Calculated properties

[r2SCAN meta-GGA] zinc-blende gallium nitride (space group F-43m): cell volume V (8 atoms) = 91.56 Å³
[HSE06 hybrid DFT] InB3P3Sb (space group R3m): volume of the conventional unit cell (hexagonal axes, 24 atoms) = 390.3 Å³
[DFT (PBE)] RuTh (space group Pm-3m): unit cell volume (2 atoms) = 44.82 Å³, volume per atom = 22.41 Å³
[revTPSS] Pd3Mn2 (space group I4/mmm): conventional cell volume (Z = 2) = 141.8 Å³, volume per atom = 14.18 Å³
[HSE06 hybrid DFT] HP3-silicon disulfide: cell volume V (12 atoms) = 269.7 Å³, volume per atom = 22.48 Å³
[PET-OMat-S (machine-learned potential)] Ga2Pd3 (space group I4/mmm): unit-cell volume = 150.8 Å³, number of formula units Z = 2
[r2SCAN meta-GGA] InV2TaC2 (space group P6_3/mmc): unit cell volume = 152.5 Å³, number of formula units Z = 2, volume per atom = 12.71 Å³
[rev-vdW-DF2] BN (space group P-6m2): volume of the unit cell = 35.35 Å³, number of formula units Z = 2
[SevenNet-0 (machine-learned potential)] columbite titanium dioxide: conventional cell volume = 126.0 Å³, number of atoms in the cell = 12
[mBEEF] Ba2MgCdPt4In2 (space group C222): volume of the conventional unit cell = 470.7 Å³, number of formula units Z = 2
[DFT-LDA] NiCoIrSi6 (space group Imm2): unit cell volume = 240.5 Å³, number of formula units Z = 2
[DFT (PBE)] NiAl (space group R-3m): unit-cell volume (hexagonal axes, 6 atoms) = 72.63 Å³
[PET-OMat-S (machine-learned potential)] CuCaP (space group Amm2): volume of the conventional unit cell (Z = 2) = 112.1 Å³
[HSE06 hybrid DFT] PbTiO3 (space group P4122): unit-cell volume (Z = 4) = 248.2 Å³
[r2SCAN+rVV10] NbK3O2S2 (space group Fmm2): unit cell volume (Z = 4) = 791.7 Å³, volume per atom = 24.74 Å³
[DFT (PBEsol)] Ca2TeSeO6 (space group Pm): cell volume (10 atoms) = 142.0 Å³